Calculations on ordered Sc0.8Ga0.2N (No. 87) with MACE-MPA-0 (machine-learned potential) (remark: without LO-TO splitting) yield a highest phonon wavenumber at q = 0 (without LO–TO splitting) of 552 1/cm.
With LAK, we obtain for ordered GeS0.25Se0.5Te0.25 (No. 10) (at 1.5 GPa) a computed band gap of 0.00 eV.
With r²SCAN with HSE06 band edges, we obtain for C on P's site in ZnSnP14 (Pnma) (site 8d at 0.02 0.58 0.85) a number of unpaired electrons in the 0 charge state of 1 and a number of unpaired electrons in the -1 charge state of 0.00.
Calculations on Na2Ti3O7 (No. 11) with r²SCAN yield a specific heat at constant volume at 298 K of 0.760 J/g·K.
With r²SCAN, we obtain for PtScF7 (No. 14) an electron density-of-states effective mass of 5.2 mₑ, an effective conduction band density of states (300 K) of 3e+20 per cm³, an energy difference between the first and second conduction bands of 0.00 eV, an effective mass of holes of 7.6 mₑ, a hole density-of-states effective mass of 11 mₑ and a N_v at 300 K of 8.8e+20 per cm³.
Calculations on Ni9InAl2 (No. 123) with r²SCAN yield an ω_p of 4.03 eV, an rms band velocity at the Fermi level of 3.62 ×10⁵ m/s, a product of resistivity and mean free path of 13.0 ×10⁻¹⁶ Ω m², a min. plasma freq. of 3.70 eV, an ω_p,max of 4.19 eV and a resistivity–mean free path product along the best axis of 12.1 ×10⁻¹⁶ Ω m².
Calculations on LuBiO2 (R-3m) with r²SCAN yield an average on-site IFC (Lu) of 211 N/m, an average on-site IFC (Bi) of 80 N/m and an average on-site IFC (O) of 142 N/m.
With r²SCAN+rVV10, we obtain for Cu2TcBr6 (No. 148) a shortest Cu–Br bond length of 2.35 Å and a shortest Tc–Br bond length of 2.53 Å.
With r²SCAN, we obtain for NaCl-type PaN a small-sphere absorption in water over the 400–700 nm range of 24 μm²/μm³ and a small-sphere absorption in water over the 700–1350 nm range of 7.8 μm²/μm³.
With r²SCAN, we obtain for Mg2Cu3Si-type Mn2Co3Ge a compression modulus of 145 GPa.
Calculations on TiNb3S4Se4 (P3m1) with LDA yield a magnetic moment of 0.00 μB per atom.
With r²SCAN, we obtain for La5Mg2Sn (No. 139) a number of 5d electrons per lanthanum atom in filled states of 2.5, an occupied La 5d band center relative to the Fermi level of -1.12 eV, a number of 4f electrons per lanthanum atom in filled states of 0.1, an occupied La 4f band center relative to the Fermi level of -0.72 eV, a number of 5s electrons per tin atom in filled states of 1.4 and an occupied Sn 5s band center relative to the Fermi level of -6.98 eV.
Calculations on Cs2Au2PaTe4 (C2/m) with r²SCAN+rVV10 yield an electron density-of-states effective mass of 10 mₑ, an effective conduction band density of states (300 K) of 8.2e+20 per cm³, an energy difference from the first conduction band to the next with the same spin of 0.06 eV, a hole density-of-states effective mass of 15 mₑ, a N_v at 300 K of 1.5e+21 per cm³ and an energy separation to the next valence band of the same spin of 0.52 eV.
With r²SCAN, we obtain for TiMn2 (No. 194) a maximum local magnetic moment of 2.85 Bohr magnetons, a μ_0M of 0.00 T and a magnitude of the spin polarization at the Fermi level of 0.00 %.
Calculations on a P31c Si3N4 (10-10)/Pnma K2SO4 (001) heterostructure with r²SCAN+rVV10 with HSE06 band edges yield a valence-band offset (Si3N4 minus K2SO4) of 2.59 eV and a conduction-band offset (Si3N4 minus K2SO4) of 1.15 eV.
Calculations on K6MnS4 (No. 186) with r²SCAN+rVV10 yield a valence-band hole effective mass within the ab plane of 26 mₑ and a c-axis hole effective mass of 4.1 mₑ.
With r²SCAN, we obtain for LaEu2Pt3Pb3 (Amm2) a shortest Pt–Pb bond length of 2.89 Å, a shortest La–Pt bond length of 3.08 Å and a shortest Eu–Pt bond length of 3.17 Å.
Calculations on NbWMo2 (No. 123) with r²SCAN yield a density of states at the Fermi level of 0.46 per eV per atom.
Calculations on amorphous ZnGaOx (Zn:Ga = 78:22) with r²SCAN+rVV10 (remark: a learned potential made the glass) yield a density ρ of 5.36 g/cm³.
With r²SCAN+rVV10, we obtain for TlAgPuCl6 (No. 163) a formation energy relative to the convex hull of 32 meV atom⁻¹, an E_coh per atom of 3.50 eV atom⁻¹, a density ρ of 4.64 g/cm³ and an energy of formation including the spin-orbit interaction of -1.589 eV atom⁻¹.
Calculations on TaVRuAl (No. 216) with r²SCAN yield a wavelength of the reflectance dip of 520 nm and a reflectivity at the dip of 52 %.
With r²SCAN, we obtain for Ni3PtSi4 (No. 11) an orbital-resolved DOS at E_F for Ni 3d (eV⁻¹ per Ni atom) of 0.30, an orbital-resolved DOS at E_F for Pt 5d (eV⁻¹ per Pt atom) of 0.16 and an orbital-resolved DOS at E_F for Si 3p (eV⁻¹ per Si atom) of 0.19.
Calculations on CsRbSe5 (No. 8) with r²SCAN+rVV10 yield a stiffness coefficient c46 of -4.7 GPa.
Calculations on Ni2Pd3Cu (No. 99) with r²SCAN yield a shear modulus of elasticity of 66 GPa and a Young's modulus E of 177 GPa.
With GAM, we obtain for TaWFe4 (No. 164) a computed band gap of 0.00 eV.
Calculations on N replacing O in Al2Si2O7 (No. 15) (site 8f at 0.22 0.27 0.37, in the growth that favours it most) with r²SCAN with HSE06 band edges (remark: further charges may be stable) yield an energy of formation for net charge 0 with the electron chemical potential at the VBM of 2.55 eV and an energy of formation for net charge -1 with the electron chemical potential at the VBM of 5.53 eV.
With r²SCAN, we obtain for the (01-12) Nb2O3 surface (No. 148) (terminated by NbO (out of NbO2) over O (out of NbO2) and NbO) an energy of the lowest unoccupied surface state below the CBM of 0.16 eV and a directionally averaged tensile surface stress of 0.2 N/m.
With HSE06, we obtain for Sb on Si's site in Ru2HfSi (Fm-3m) a donor level (0/+) above E_v of 0.84 eV and a donor level (0/+) below E_c of 0.00 eV.
Calculations on Sc2Au2Zn (P4/mbm) with r²SCAN yield an orbital-resolved DOS at E_F for Sc 3d (eV⁻¹ per Sc atom) of 1.27, an orbital-resolved DOS at E_F for Au 5d (eV⁻¹ per Au atom) of 0.074 and an orbital-resolved DOS at E_F for Zn 3d (eV⁻¹ per Zn atom) of 0.008.
Calculations on Y6SnSb5 (No. 12) with r²SCAN+rVV10 yield an Im ε_inter at ħω = 0.5 eV of 30, an Im ε_inter at ħω = 0.75 eV of 20, an Im ε_inter at ħω = 1 eV of 14, an Im ε_inter at ħω = 1.25 eV of 12, an Im ε_inter at ħω = 1.5 eV of 11 and an Im ε_inter at ħω = 2 eV of 8.6.
Calculations on Y3GaTe2 (No. 71) with r²SCAN+rVV10 yield a volume of 28.1 A^3/atom.
Calculations on holes in TlPrTe2 (No. 166) with r²SCAN + spin-orbit coupling (remark: The undoped crystal's own electrons and holes change the coefficient by 10 μV/K or more up to 10¹⁸ per cm³ at 900 K, and the second set's often at heavier doping and lower temperature too. Those values hang on the gap, and on giving electrons and holes the same relaxation time. r2SCAN usually makes a gap too narrow. In the DFT code and without spin-orbit coupling, HSE06 gives these bands a gap of 0.95 eV) yield a (S²σ/τ)_max at T = 300 K of 1.8 ×10¹⁰ W/(m K² s), a (S²σ/τ)_max at T = 600 K of 5.0 ×10¹⁰ W/(m K² s) and a (S²σ/τ)_max at T = 900 K of 10 ×10¹⁰ W/(m K² s).